compound	space group	theory	result
TaAsBr	P-6m2	PBE+D3(BJ)	conventional cell volume (6 atoms) 123.1 Å³
Th3GeS2	I4/mmm	PBE	conventional cell volume 300.5 Å³; number of atoms in the cell 12; volume per atom 25.04 Å³
CuTePSe	R3m	PBEsol	conventional cell volume (hexagonal axes) 282.0 Å³; number of formula units Z 3; volume per atom 23.50 Å³
sodium hexafluoroantimonate	Fm-3m	MACE-MPA-0 (machine-learned potential)	conventional cell volume (32 atoms) 643.3 Å³